Calculated properties

Calculations on Ge2BiGaS5 (space group #156) (at 3 GPa) with rev-vdW-DF2 (remark: doubtful: the gap is so narrow that the bands may be crossed or inverted) yield a computed electronic band gap of 0.12 eV.
Calculations on ordered GaP0.25As0.75 (space group #38) (under -1.5% of biaxial strain in the (001) plane) with DFT (PBEsol) yield a lattice parameter a of 3.905 angstrom, a unit-cell edge length b of 7.806 angstrom and a lattice parameter c of 11.34 angstrom.
Calculations on Ru3OsSi4 (space group #229) with PET-OMAD-S (machine-learned potential) yield a compression modulus of 258 GPa.
With r²SCAN+D3(BJ), we obtain for the (0001) surface of hcp La (space group P63/mmc) (6.0 Å film) a work function Φ of 3.28 eV. In experiments on La (A3 (hexagonal), P63/mmc), the work function is 3.3 eV (thermionic emission).
With r2SCAN meta-GGA, we obtain for CsGdZnTe3 (space group #63) a ρ of 5.46 g/cm^3, a formation energy with respect to competing phases of -21 meV atom⁻¹ and an E_coh of 3.47 eV/atom. Measurements on it find a density of 5.679 g/cm³ (orthorhombic, 153 K, calculated from X-ray cell).
Calculations on KCu8Se8 (space group Cmmm) with r2SCAN meta-GGA yield a ρ of 5.29 g/cm^3, an E_coh of 3.36 eV/atom and a D(E_F) of 0.63 per eV per atom.
Calculations on CaGeF (space group R-3m) with r2SCAN meta-GGA yield a formation energy of -2.38 eV/atom.
With r2SCAN meta-GGA, we obtain for FeIr8 (space group #139) a max. atomic moment of 3.03 μ_B, a μ_0M_s of 0.00 T, a magnitude of the spin polarization at the Fermi level of 0.0 % and a ferromagnetic stabilization energy relative to the lowest competing magnetic order of -114 meV per magnetic atom.
With r2SCAN meta-GGA, we obtain for Sr2LaF7 (space group #79) a formation energy of -4.33 eV/atom.
Calculations on HfMoRe (space group #74) with isotropic Eliashberg theory in PBEsol yield a superconducting transition temperature from isotropic Eliashberg theory of 4.1 K.
Calculations on Sr2GeS4 (space group #11) with r2SCAN meta-GGA yield a computed minimum direct energy gap of 2.87 eV.
Calculations on PtCd4 (space group #229) with r2SCAN meta-GGA yield a ρ of 8.87 g/cm^3, an E_coh of 2.26 eV/atom and a D(E_F) of 0.228 per eV per atom.